formula	symmetry	case	method	remark	result
cubic ordered Hg0.75Zn0.25S	P-43m, #215	hole transport	r2SCAN with spin–orbit coupling	The undoped crystal's own electrons and holes change the coefficient by 10 μV/K or more up to 10¹⁹ per cm³ at 600 K and up to 10¹⁹ at 900 K, and the second set's often at heavier doping and lower temperature too. Those values, of which some even have their sign reversed, hang on the gap, and on giving electrons and holes the same relaxation time. r2SCAN usually makes a gap too narrow. HSE06 gives these bands a gap of 1.04 eV	peak relaxation-time-normalized power factor at 300 K 17 ×10¹⁰ W/(m K² s); peak relaxation-time-normalized power factor at 600 K 46 ×10¹⁰ W/(m K² s); peak relaxation-time-normalized power factor at 900 K 79 ×10¹⁰ W/(m K² s)
2H-molybdenum diselenide	P63/mmc, #194	hole transport	HSE06 with spin–orbit coupling	-	peak relaxation-time-normalized power factor at 600 K 21 ×10¹⁰ W/(m K² s); peak relaxation-time-normalized power factor at 900 K 40 ×10¹⁰ W/(m K² s)
hexagonal LuAuSi	P-6m2, #187	conduction-band electrons	r2SCAN with spin–orbit coupling	The undoped crystal's own electrons and holes change the coefficient by 10 μV/K or more up to 10²¹ per cm³ at 300 K, up to 10²¹ at 600 K and up to 10²¹ at 900 K, and the second set's often at heavier doping and lower temperature too. Those values hang on the overlap, and on giving electrons and holes the same relaxation time. r2SCAN can close a real gap. HSE06 gives these bands no gap	peak relaxation-time-normalized power factor at 300 K 3.5 ×10¹⁰ W/(m K² s); peak relaxation-time-normalized power factor at 600 K 10 ×10¹⁰ W/(m K² s); peak relaxation-time-normalized power factor at 900 K 15 ×10¹⁰ W/(m K² s)
Cs2NaInF6	Fm-3m	electrons	r2SCAN with spin–orbit coupling	-	peak relaxation-time-normalized power factor at 300 K 3.1 ×10¹⁰ W/(m K² s); peak relaxation-time-normalized power factor at 600 K 8.5 ×10¹⁰ W/(m K² s); peak relaxation-time-normalized power factor at 900 K 15 ×10¹⁰ W/(m K² s)
rhombohedral SnP2S6	R3, #146	hole transport	r2SCAN with spin–orbit coupling	-	peak relaxation-time-normalized power factor at 300 K 19 ×10¹⁰ W/(m K² s); peak relaxation-time-normalized power factor at 600 K 43 ×10¹⁰ W/(m K² s); peak relaxation-time-normalized power factor at 900 K 53 ×10¹⁰ W/(m K² s)
AgMgGaTe3	Cm	electrons	HSE06 with spin–orbit coupling	-	peak relaxation-time-normalized power factor at 300 K 7.1 ×10¹⁰ W/(m K² s); peak relaxation-time-normalized power factor at 600 K 23 ×10¹⁰ W/(m K² s); peak relaxation-time-normalized power factor at 900 K 38 ×10¹⁰ W/(m K² s)
Bi2Cu2O2SeS	P4mm	electrons	r2SCAN with spin–orbit coupling	The undoped crystal's own electrons and holes change the coefficient by 10 μV/K or more up to 10¹⁹ per cm³ at 600 K and up to 10¹⁹ at 900 K, and the second set's often at heavier doping and lower temperature too. Those values hang on the gap, and on giving electrons and holes the same relaxation time. r2SCAN usually makes a gap too narrow. HSE06 gives these bands a gap of 0.82 eV	largest ratio of power factor to scattering time at 300 K with a thermopower of at least 100 μV/K in magnitude 2.8 ×10¹⁰ W/(m K² s); largest ratio of power factor to scattering time at 600 K with a thermopower of at least 100 μV/K in magnitude 14 ×10¹⁰ W/(m K² s)
orthorhombic Ag2SnTe3	Cmc21, #36	hole transport	HSE06 with spin–orbit coupling	-	peak relaxation-time-normalized power factor at 300 K 4.1 ×10¹⁰ W/(m K² s); peak relaxation-time-normalized power factor at 600 K 13 ×10¹⁰ W/(m K² s); peak relaxation-time-normalized power factor at 900 K 22 ×10¹⁰ W/(m K² s)